Computed values

NbVW [P4/nmm, No. 129] by DFT-r2SCAN → Nb-4d N(E<sub>F</sub>) per eV per Nb atom 0.80, V-3d N(E<sub>F</sub>) per eV per V atom 1.31, W-5d N(E<sub>F</sub>) per eV per W atom 0.68
La<sub>2</sub>RhAs<sub>2</sub> [P6<sub>3</sub>/mmc, No. 194] by r2SCAN+rVV10 → La-5d N(E<sub>F</sub>) per eV per La atom 0.31, La-4f N(E<sub>F</sub>) per eV per La atom 0.059, Rh-4d N(E<sub>F</sub>) per eV per Rh atom 1.51, As-4s N(E<sub>F</sub>) per eV per As atom 0.010, As-4p N(E<sub>F</sub>) per eV per As atom 0.49
Ta2Fe [I4/mmm] by DFT-r2SCAN → Ta-5d N(E<sub>F</sub>) per eV per Ta atom 0.34, Fe-3d N(E<sub>F</sub>) per eV per Fe atom 0.23
Ti2Ga3Al [Cmmm] by DFT-r2SCAN → Ti-3d N(E<sub>F</sub>) per eV per Ti atom 0.76, Ga-4s N(E<sub>F</sub>) per eV per Ga atom 0.025, Ga-4p N(E<sub>F</sub>) per eV per Ga atom 0.10, Al-3p N(E<sub>F</sub>) per eV per Al atom 0.12
Sr2Rh12As7 [P-6] by DFT-r2SCAN → Sr-4d N(E<sub>F</sub>) per eV per Sr atom 0.23, Rh-4d N(E<sub>F</sub>) per eV per Rh atom 0.80, As-4s N(E<sub>F</sub>) per eV per As atom 0.050, As-4p N(E<sub>F</sub>) per eV per As atom 0.25
CuAl2-type Zr<sub>2</sub>Ni by DFT-r2SCAN → Zr-4d N(E<sub>F</sub>) per eV per Zr atom 0.98, Ni-3d N(E<sub>F</sub>) per eV per Ni atom 0.37
Pt<sub>2</sub>RhGe [P4/mmm, No. 123] by DFT-r2SCAN → Pt-5d N(E<sub>F</sub>) per eV per Pt atom 0.62, Rh-4d N(E<sub>F</sub>) per eV per Rh atom 1.00, Ge-4s N(E<sub>F</sub>) per eV per Ge atom 0.003, Ge-4p N(E<sub>F</sub>) per eV per Ge atom 0.018
V<sub>2</sub>CrPt<sub>8</sub> [C2/m, No. 12] by DFT-r2SCAN → V-3d N(E<sub>F</sub>) per eV per V atom 1.62, Cr-3d N(E<sub>F</sub>) per eV per Cr atom 0.92, Pt-5d N(E<sub>F</sub>) per eV per Pt atom 0.52
MgZr2Ta [Pmmm] by DFT-r2SCAN → Zr-4d N(E<sub>F</sub>) per eV per Zr atom 1.17, Ta-5d N(E<sub>F</sub>) per eV per Ta atom 1.30
CaZrPd<sub>6</sub> [P4/mmm, No. 123] by DFT-r2SCAN → Ca-3d N(E<sub>F</sub>) per eV per Ca atom 0.19, Zr-4d N(E<sub>F</sub>) per eV per Zr atom 0.45, Pd-4d N(E<sub>F</sub>) per eV per Pd atom 0.26
HoMoC2 [Pnma] by DFT-r2SCAN → Ho-5d N(E<sub>F</sub>) per eV per Ho atom 0.29, Mo-4d N(E<sub>F</sub>) per eV per Mo atom 0.61, C-2p N(E<sub>F</sub>) per eV per C atom 0.20
Nb<sub>2</sub>InB [R-3m, No. 166] by DFT-r2SCAN → Nb-4d N(E<sub>F</sub>) per eV per Nb atom 0.38, In-5s N(E<sub>F</sub>) per eV per In atom 0.005, In-5p N(E<sub>F</sub>) per eV per In atom 0.087, B-2p N(E<sub>F</sub>) per eV per B atom 0.034
La<sub>4</sub>Rh<sub>3</sub>Ga<sub>16</sub> [P4/mmm, No. 123] by DFT-r2SCAN → La-5d N(E<sub>F</sub>) per eV per La atom 0.18, La-4f N(E<sub>F</sub>) per eV per La atom 0.059, Rh-4d N(E<sub>F</sub>) per eV per Rh atom 0.17, Ga-4s N(E<sub>F</sub>) per eV per Ga atom 0.027, Ga-4p N(E<sub>F</sub>) per eV per Ga atom 0.13
Ag<sub>3</sub>Au<sub>4</sub>In<sub>2</sub> [C2/m, No. 12] by DFT-r2SCAN → Ag-4d N(E<sub>F</sub>) per eV per Ag atom 0.051, Au-5d N(E<sub>F</sub>) per eV per Au atom 0.086, In-5s N(E<sub>F</sub>) per eV per In atom 0.15, In-5p N(E<sub>F</sub>) per eV per In atom 0.45
Ba<sub>3</sub>Zn<sub>2</sub>In<sub>3</sub> [C2/m, No. 12] by DFT-r2SCAN → Ba-5d N(E<sub>F</sub>) per eV per Ba atom 0.56, Zn-3d N(E<sub>F</sub>) per eV per Zn atom 0.007, In-5s N(E<sub>F</sub>) per eV per In atom 0.032, In-5p N(E<sub>F</sub>) per eV per In atom 0.58
YFe<sub>2</sub>Al<sub>3</sub> [Cmcm, No. 63] by DFT-r2SCAN → Y-4d N(E<sub>F</sub>) per eV per Y atom 0.48, Fe-3d N(E<sub>F</sub>) per eV per Fe atom 0.52, Al-3p N(E<sub>F</sub>) per eV per Al atom 0.16
Li<sub>2</sub>AgMnCl<sub>6</sub> [P1, No. 1] by r2SCAN+U → Ag-4d N(E<sub>F</sub>) per eV per Ag atom 0.36, Mn-3d N(E<sub>F</sub>) per eV per Mn atom 0.19, Cl-3p N(E<sub>F</sub>) per eV per Cl atom 0.15
SrRuIrAs<sub>2</sub> [I-4m2, No. 119] by DFT-r2SCAN → Sr-4d N(E<sub>F</sub>) per eV per Sr atom 0.43, Ru-4d N(E<sub>F</sub>) per eV per Ru atom 0.44, Ir-5d N(E<sub>F</sub>) per eV per Ir atom 0.27, As-4s N(E<sub>F</sub>) per eV per As atom 0.016, As-4p N(E<sub>F</sub>) per eV per As atom 0.20
Y2Pt4In3Si [P-4m2] by DFT-r2SCAN → Y-4d N(E<sub>F</sub>) per eV per Y atom 0.52, Pt-5d N(E<sub>F</sub>) per eV per Pt atom 0.17, In-5s N(E<sub>F</sub>) per eV per In atom 0.036, In-5p N(E<sub>F</sub>) per eV per In atom 0.30, Si-3p N(E<sub>F</sub>) per eV per Si atom 0.20
MgMn<sub>2</sub>Te<sub>4</sub> [Fd-3m, No. 227] by r2SCAN+rVV10 → Mn-3d N(E<sub>F</sub>) per eV per Mn atom 0.24, Te-5s N(E<sub>F</sub>) per eV per Te atom 0.014, Te-5p N(E<sub>F</sub>) per eV per Te atom 0.54
HfCo<sub>6</sub>Ga<sub>5</sub> [Cmmm, No. 65] by DFT-r2SCAN → Hf-5d N(E<sub>F</sub>) per eV per Hf atom 0.19, Co-3d N(E<sub>F</sub>) per eV per Co atom 0.36, Ga-4s N(E<sub>F</sub>) per eV per Ga atom 0.018, Ga-4p N(E<sub>F</sub>) per eV per Ga atom 0.12
Ca<sub>2</sub>Ir<sub>2</sub>Ga [C2/c, No. 15] by DFT-r2SCAN → Ca-3d N(E<sub>F</sub>) per eV per Ca atom 0.16, Ir-5d N(E<sub>F</sub>) per eV per Ir atom 0.68, Ga-4s N(E<sub>F</sub>) per eV per Ga atom 0.050, Ga-4p N(E<sub>F</sub>) per eV per Ga atom 0.45
La<sub>3</sub>CoSi<sub>3</sub> [P-1, No. 2] by DFT-r2SCAN → La-5d N(E<sub>F</sub>) per eV per La atom 0.55, La-4f N(E<sub>F</sub>) per eV per La atom 0.067, Co-3d N(E<sub>F</sub>) per eV per Co atom 0.76, Si-3p N(E<sub>F</sub>) per eV per Si atom 0.22
CaCo6Ga6 [Immm] by DFT-r2SCAN → Ca-3d N(E<sub>F</sub>) per eV per Ca atom 0.24, Co-3d N(E<sub>F</sub>) per eV per Co atom 0.56, Ga-4s N(E<sub>F</sub>) per eV per Ga atom 0.029, Ga-4p N(E<sub>F</sub>) per eV per Ga atom 0.24
NaAu<sub>4</sub>Ga<sub>2</sub> [P2<sub>1</sub>/c, No. 14] by DFT-r2SCAN → Au-5d N(E<sub>F</sub>) per eV per Au atom 0.063, Ga-4s N(E<sub>F</sub>) per eV per Ga atom 0.081, Ga-4p N(E<sub>F</sub>) per eV per Ga atom 0.30
Ta<sub>4</sub>AlC<sub>3</sub> MAX phase by DFT-r2SCAN → Ta-5d N(E<sub>F</sub>) per eV per Ta atom 0.52, Al-3p N(E<sub>F</sub>) per eV per Al atom 0.19, C-2p N(E<sub>F</sub>) per eV per C atom 0.13
Mg12In6Al [R-3] by DFT-r2SCAN → In-5s N(E<sub>F</sub>) per eV per In atom 0.11, In-5p N(E<sub>F</sub>) per eV per In atom 0.48, Al-3p N(E<sub>F</sub>) per eV per Al atom 0.38
Sc<sub>3</sub>Mg<sub>3</sub>Ag<sub>2</sub> [Pmmm, No. 47] by DFT-r2SCAN → Sc-3d N(E<sub>F</sub>) per eV per Sc atom 1.14, Ag-4d N(E<sub>F</sub>) per eV per Ag atom 0.053
La<sub>2</sub>Rh<sub>4</sub>AuAs<sub>3</sub> [P-4m2, No. 115] by DFT-r2SCAN → La-5d N(E<sub>F</sub>) per eV per La atom 0.32, La-4f N(E<sub>F</sub>) per eV per La atom 0.062, Rh-4d N(E<sub>F</sub>) per eV per Rh atom 0.47, Au-5d N(E<sub>F</sub>) per eV per Au atom 0.093, As-4s N(E<sub>F</sub>) per eV per As atom 0.010, As-4p N(E<sub>F</sub>) per eV per As atom 0.25
MgZr<sub>3</sub>Zn<sub>4</sub> [I4/mmm, No. 139] by DFT-r2SCAN → Zr-4d N(E<sub>F</sub>) per eV per Zr atom 0.71, Zn-3d N(E<sub>F</sub>) per eV per Zn atom 0.009
SrLaPt<sub>10</sub> [Pmmm, No. 47] by DFT-r2SCAN → Sr-4d N(E<sub>F</sub>) per eV per Sr atom 0.11, La-5d N(E<sub>F</sub>) per eV per La atom 0.17, La-4f N(E<sub>F</sub>) per eV per La atom 0.050, Pt-5d N(E<sub>F</sub>) per eV per Pt atom 0.64
V<sub>4</sub>SnC<sub>2</sub>S [P-6m2, No. 187] by DFT-r2SCAN → V-3d N(E<sub>F</sub>) per eV per V atom 0.88, Sn-5s N(E<sub>F</sub>) per eV per Sn atom 0.033, Sn-5p N(E<sub>F</sub>) per eV per Sn atom 0.16, C-2p N(E<sub>F</sub>) per eV per C atom 0.059, S-3p N(E<sub>F</sub>) per eV per S atom 0.068